First-principles data

When SnAl₁₁Mg₁₇ [Cm] is calculated with DFT-r2SCAN, the E_hull is 28 meV/atom, the cohesive energy Ec is 2.49 eV per atom, the total density of states (TDOS) at EF is 0.31 per eV per atom, the unrenormalized Sommerfeld coefficient γ0 is 21.5 mJ/(mol K²), the ρ is 2.37 g/cm³ and the spin-orbit-corrected formation energy per atom is -0.015 eV per atom.

We ran r²SCAN+rVV10 on AlZnAg₂Se₄ [I4̄] and found that its E_hull is 71 meV/atom, its cohesive energy Ec is 3.34 eV per atom, its total density of states (TDOS) at EF is 0.76 per eV per atom, its unrenormalized Sommerfeld coefficient γ0 is 14.40 mJ/(mol K²) and its ρ is 5.38 g/cm³.

When GaCuPdMg₃Y₃ [P6̄] is calculated with DFT-r2SCAN, the E_hull is 20 meV/atom, the cohesive energy Ec is 3.63 eV per atom, the total density of states (TDOS) at EF is 0.83 per eV per atom, the unrenormalized Sommerfeld coefficient γ0 is 17.55 mJ/(mol K²) and the ρ is 4.88 g/cm³.

We ran DFT-r2SCAN on La2RuZn2 [C2/m] and found that its E_hull is 48 meV/atom, its cohesive energy Ec is 3.77 eV per atom, its total density of states (TDOS) at EF is 0.68 per eV per atom, its unrenormalized Sommerfeld coefficient γ0 is 7.95 mJ/(mol K²) and its ρ is 6.97 g/cm³.

When Ni₄Ca₃Si₂ [C2/m] is calculated with DFT-r2SCAN, the E_hull is 3 meV/atom, the cohesive energy Ec is 4.29 eV per atom, the total density of states (TDOS) at EF is 0.47 per eV per atom, the unrenormalized Sommerfeld coefficient γ0 is 9.90 mJ/(mol K²) and the ρ is 4.29 g/cm³.

We ran DFT-r2SCAN on InNiLa₄ [C2/c] and found that its E_hull is 74 meV/atom, its cohesive energy Ec is 4.10 eV per atom, its total density of states (TDOS) at EF is 0.81 per eV per atom, its unrenormalized Sommerfeld coefficient γ0 is 11.46 mJ/(mol K²) and its ρ is 6.53 g/cm³.

We ran DFT-r2SCAN on LaPdSn3 [I4mm] and found that its E_hull is 52 meV/atom, its cohesive energy Ec is 4.21 eV per atom, its total density of states (TDOS) at EF is 0.25 per eV per atom, its unrenormalized Sommerfeld coefficient γ0 is 2.90 mJ/(mol K²), its ρ is 7.76 g/cm³ and its spin-orbit-corrected formation energy per atom is -0.645 eV per atom.

When In₂Zn₂Ag₄Mg₃ [P3̄m1] is calculated with DFT-r2SCAN, the E_hull is 57 meV/atom, the cohesive energy Ec is 2.32 eV per atom, the total density of states (TDOS) at EF is 0.23 per eV per atom, the unrenormalized Sommerfeld coefficient γ0 is 5.8 mJ/(mol K²) and the ρ is 6.97 g/cm³.

We ran r²SCAN+U on Ni4(PO4)3 [I-42d] and found that its E_hull is 42 meV/atom, its total density of states (TDOS) at EF is 0.36 per eV per atom, its unrenormalized Sommerfeld coefficient γ0 is 16.0 mJ/(mol K²) and its ρ is 4.45 g/cm³.

When Na2TlSbSe4 [I-4m2] is calculated with r²SCAN+rVV10, the E_hull is 43 meV/atom, the cohesive energy Ec is 2.95 eV per atom, the total density of states (TDOS) at EF is 0.20 per eV per atom, the unrenormalized Sommerfeld coefficient γ0 is 3.84 mJ/(mol K²), the ρ is 5.83 g/cm³ and the spin-orbit-corrected formation energy per atom is -0.666 eV per atom.

When CuBiAgO₄ [Imma] is calculated with DFT-r2SCAN, the E_hull is 94 meV/atom, the cohesive energy Ec is 3.59 eV per atom, the total density of states (TDOS) at EF is 0.09 per eV per atom, the unrenormalized Sommerfeld coefficient γ0 is 1.47 mJ/(mol K²), the ρ is 7.72 g/cm³ and the spin-orbit-corrected formation energy per atom is -0.604 eV per atom.

When Hf2Fe2Ge2C [C2/m] is calculated with DFT-r2SCAN, the E_hull is 129 meV/atom, the cohesive energy Ec is 5.78 eV per atom, the total density of states (TDOS) at EF is 0.27 per eV per atom, the unrenormalized Sommerfeld coefficient γ0 is 4.34 mJ/(mol K²), the ρ is 10.3 g/cm³ and the spin-orbit-corrected formation energy per atom is -0.436 eV per atom.

We ran DFT-r2SCAN on Pd₈NiCr₂ [C2/m] and found that its E_hull is 37 meV/atom, its cohesive energy Ec is 4.12 eV per atom, its total density of states (TDOS) at EF is 0.87 per eV per atom, its unrenormalized Sommerfeld coefficient γ0 is 22.7 mJ/(mol K²) and its ρ is 10.57 g/cm³.

We ran DFT-r2SCAN on AuNb₃C₂ [P6₃/mmc] and found that its E_hull is 43 meV/atom, its cohesive energy Ec is 6.84 eV per atom, its total density of states (TDOS) at EF is 0.40 per eV per atom, its unrenormalized Sommerfeld coefficient γ0 is 5.70 mJ/(mol K²), its ρ is 9.99 g/cm³ and its spin-orbit-corrected formation energy per atom is -0.527 eV per atom.

We ran DFT-r2SCAN on RhErB₄ [Pbam] and found that its E_hull is 0.0 meV/atom, its total density of states (TDOS) at EF is 0.22 per eV per atom, its unrenormalized Sommerfeld coefficient γ0 is 3.06 mJ/(mol K²) and its ρ is 8.67 g/cm³.

When NbTaHf [I4mm] is calculated with DFT-r2SCAN, the E_hull is 74 meV/atom, the cohesive energy Ec is 6.85 eV per atom, the total density of states (TDOS) at EF is 1.29 per eV per atom, the unrenormalized Sommerfeld coefficient γ0 is 9.12 mJ/(mol K²), the ρ is 12.88 g/cm³ and the spin-orbit-corrected formation energy per atom is 0.067 eV per atom.

We ran DFT-r2SCAN on Al₃ZnZr₅ [P6₃/mcm] and found that its E_hull is 35 meV/atom, its cohesive energy Ec is 4.96 eV per atom, its total density of states (TDOS) at EF is 0.68 per eV per atom, its unrenormalized Sommerfeld coefficient γ0 is 14.49 mJ/(mol K²) and its ρ is 5.62 g/cm³.

We ran DFT-r2SCAN on AuIrMg₂ [I4/mmm] and found that its E_hull is 36 meV/atom, its cohesive energy Ec is 3.96 eV per atom, its total density of states (TDOS) at EF is 0.24 per eV per atom, its unrenormalized Sommerfeld coefficient γ0 is 2.24 mJ/(mol K²), its ρ is 11.49 g/cm³ and its spin-orbit-corrected formation energy per atom is -0.468 eV per atom.

We ran DFT-r2SCAN on ZrY₂Ge₂ [P4/mbm] and found that its E_hull is 99 meV/atom, its cohesive energy Ec is 5.19 eV per atom, its total density of states (TDOS) at EF is 0.62 per eV per atom, its unrenormalized Sommerfeld coefficient γ0 is 7.30 mJ/(mol K²) and its ρ is 5.99 g/cm³.

When Sc2ZrNi4Si4 [Immm] is calculated with DFT-r2SCAN, the E_hull is 0.0 meV/atom, the cohesive energy Ec is 5.52 eV per atom, the total density of states (TDOS) at EF is 0.52 per eV per atom, the unrenormalized Sommerfeld coefficient γ0 is 13.4 mJ/(mol K²) and the ρ is 5.68 g/cm³.

We ran DFT-r2SCAN on Mg₂CaSr₂ [P4/mbm] and found that its E_hull is 71 meV/atom, its cohesive energy Ec is 1.83 eV per atom, its total density of states (TDOS) at EF is 0.98 per eV per atom, its unrenormalized Sommerfeld coefficient γ0 is 11.50 mJ/(mol K²) and its ρ is 2.16 g/cm³.

We ran DFT-r2SCAN on AgPt₈ [P3̄1m] and found that its E_hull is 36 meV/atom, its cohesive energy Ec is 5.35 eV per atom, its total density of states (TDOS) at EF is 1.44 per eV per atom, its unrenormalized Sommerfeld coefficient γ0 is 30.51 mJ/(mol K²), its ρ is 19.94 g/cm³ and its spin-orbit-corrected formation energy per atom is 0.018 eV per atom.

When MnTa₂ [Cmcm] is calculated with DFT-r2SCAN, the E_hull is 59 meV/atom, the cohesive energy Ec is 6.41 eV per atom, the total density of states (TDOS) at EF is 0.42 per eV per atom, the unrenormalized Sommerfeld coefficient γ0 is 2.94 mJ/(mol K²), the ρ is 14.93 g/cm³ and the spin-orbit-corrected formation energy per atom is -0.042 eV per atom.

When NbRhP [Pnma] is calculated with DFT-r2SCAN, the E_hull is 0.0 meV/atom, the cohesive energy Ec is 6.06 eV per atom, the total density of states (TDOS) at EF is 0.59 per eV per atom, the unrenormalized Sommerfeld coefficient γ0 is 4.17 mJ/(mol K²) and the ρ is 8.85 g/cm³.